Within r²SCAN with HSE06 band edges, Er on Cu's site in Cu6As4S9 in P1 (site 1a at 0.85 0.94 0.61) (remark: further charges may be stable; 4f levels left out) is found to have a (+2/0) charge transition level above the VBM of 0.35 eV and a (+2/0) charge transition level below the CBM of 0.76 eV.

Within HSE06 hybrid DFT, an oxygen interstitial adjacent to a substitutional tin dopant in diamond-cubic germanium in Fd-3m (remark: shallow levels aren't counted) is found to have an equilibrium charge state over the whole gap of 0 e.

NbSiTe in P4/nmm was studied in r²SCAN+rVV10, where its compression modulus equals 60 GPa.

Within r2SCAN meta-GGA, AuNiMn4N2 in P-6m2 is found to have an atomic volume of 12 Å3/atom.

AlPtNb in P63/mmc was studied in r2SCAN meta-GGA, where its plasma frequency equals 5.40 eV, its √⟨v_F²⟩ equals 5.37 ×10⁵ m/s, its electrical resistivity times electron MFP equals 9.51 ×10⁻¹⁶ Ω m², its lowest plasma frequency ω_p equals 4.03 eV, its largest intraband plasma frequency equals 7.41 eV and its best-axis ρλ equals 5.52 ×10⁻¹⁶ Ω m².

Within r²SCAN with HSE06 band edges, a missing oxygen atom in TaBi3O7 in P-1 (most favourable growth environment for this defect, position 2i, (x, y, z) = (0.47, 0.38, 0.69)) is found to have a formation energy (E_F = E_g/2) of 0.63 eV.

A vanadium dopant on a magnesium site in ordered Mg0.5Zn0.5Se in Cm (on the 2a site, fractional coordinates 0.25, 0, 0.74) was studied in r²SCAN+rVV10 with HSE06 band edges, where its number of unpaired spins in charge state +1 equals 2 and its number of unpaired spins in charge state 0 equals 3.

Within r2SCAN meta-GGA, In5N2Sb3 in Imm2 (uniaxial [010] strain of +0.8%) is found to have an atomic volume of 24 Å3/atom.